Crystal; Symmetry; Method; Result
Ag2 Sn1; No. 139; r2SCAN; "field gradient Vzz (Ag) -3.78 ×10²¹ V/m²; field gradient's asymmetry (Ag) 0.00; field gradient Vzz (Sn) -13.0 ×10²¹ V/m²; field gradient's asymmetry (Sn) 0.00"
MgTi11O20; Cm; r2SCAN+U; "field gradient Vzz (Mg) 0.89 ×10²¹ V/m²; field gradient's asymmetry (Mg) 0.17; quadrupole coupling size (Mg) 4.27 MHz; highest NQR line (Mg) 1.27 MHz"